Computed values

According to r²SCAN, ZnMo6S8 [P-1] has a unit-cell volume of 288.6 Å³ and a number of atoms in the cell of 15.
According to GGA-PBEsol, CsGeTeS2 [P1] has a unit-cell volume of 335.1 Å³ and a number of atoms in the cell of 10.
At the GGA-PBE level, Rh6PbSi4 [P-6m2] shows a unit-cell volume (Z = 1) of 163.2 Å³.
According to r²SCAN+rVV10, MnSi2Bi [P2/m] has a unit-cell volume of 1382 Å³, a number of atoms in the cell of 80 and a volume per atom of 17.27 Å³.
According to HSE, Mo2Ag2Cu [I4mm] has a unit-cell volume of 152.5 Å³ and a number of atoms in the cell of 10.
According to optB86b-vdW, copper(I) tetracyanoborate [P-43m] has a unit-cell volume of 157.4 Å³, a number of formula units Z of 1 and a volume per atom of 15.74 Å³.
At the GGA-PBEsol level, Ba2CaTe3 [P-3m1] shows a unit-cell volume (Z = 1) of 228.5 Å³.
According to vdW-DF2, Sr2BaCa3N2Sb2 [Fmmm] has a unit-cell volume of 1118 Å³, a number of atoms in the cell of 40 and a volume per atom of 27.96 Å³.
At the r²SCAN level, GdW2N4 [Pc] shows a unit-cell volume of 175.1 Å³ and a number of atoms in the cell of 14.
At the GGA-PBEsol level, In2AlP3 [C2221] shows a unit-cell volume of 565.5 Å³ and a number of formula units Z of 4.
At the GGA-PBEsol level, Cd4TeSe3 [Pm-3m] shows a unit-cell volume of 188.9 Å³ and a number of formula units Z of 1.
At the r²SCAN+U level, trigonal weberite Na2MnGaF7 shows a unit-cell volume (66 atoms) of 850.1 Å³.